crystal; symmetry; case; functional; remark; result
SrMoS3; Pm-3m; at a pressure of 4.5 GPa; BEEF-vdW; -; density of states within about 0.2 eV of the Fermi level 0.520 states/eV per atom
Ca2WInO6; Fm-3m; at 4 GPa; DFT-LDA; doubtful: the average over energy may be far from the value at the Fermi level itself, and can even change the other way; density of states within about 0.2 eV of the Fermi level 0.701 states/eV per atom
TaBrCl; P3m1; -; rVV10; -; "density of states within about 0.2 eV of the Fermi level 0.414 states/eV per atom; mean Fermi velocity 5.381 10⁵ m/s; shear modulus (Hill average) 9.91 GPa; Young's modulus (Hill average) 27.77 GPa; elastic constant C11 116.6 GPa; elastic constant C12 90.03 GPa"
CrB-type YGe; -; shear strain of +3.6% between the [010] and [100] directions; r2SCAN+D3(BJ)+SOC; -; "density of states within about 0.2 eV of the Fermi level 0.454 states/eV per atom; mean Fermi velocity 4.980 10⁵ m/s; energy relative to the unstrained cell 5.191 meV/atom; shear stress 2.048 GPa"